First-principles data

According to DFT (PBE), BaAuP (P63/mmc) has a magnetic moment per formula unit of 0.00 μB.